BeMgP4Si2 in I-4, tetragonal, iridium substituting for silicon by the study of a defect (r2SCAN, along one configuration coordinate) → defect luminescence FWHM at 300 K 0.25 eV, defect Huang-Rhys factor S 5.0
hexagonal Tb (0001) deposited on orthorhombic Zn2SnO4 (011) [spinel (111)], fit 2 by r2SCAN+rVV10 with HSE06 band edges (remark: this method failed a lab check: a barrier's change between two metals on one substrate; 4f levels left out) → electron barrier height 0.248 eV, hole barrier height 2.57 eV
BaOsFeO6 in P-31m by r2SCAN → ρ 6.126 g cm⁻³, unit-cell parameter a 5.160 angstrom, lattice constant c 11.27 angstrom
Al3CaO7Y in P21, monoclinic by r2SCAN → band gap Eg neglecting spin-orbit coupling (r2SCAN) 4.96 eV